{"compound": "a-Ga₂O₃", "system": "Cl at an interstitial site (Clᵢ), site-averaged, EF − E_VBM = 0, Cl₂ molecules as the reservoir", "method": "DFT (r2SCAN)", "remark": "the same calculation in HSE06 failed its lab check; a learned potential made the glass", "formation energy of the defect with charge +1 [eV]": 0.71, "formation energy of the defect with charge 0 [eV]": 1.68, "formation energy of the defect with charge -1 [eV]": 2.18}
{"compound": "Ba2HfO4", "space_group": "I4/mmm", "system": "neutral O vacancy", "method": "r2SCAN with the RPA's correction", "RPA-corrected E_f(V_O) [eV]": 6.92}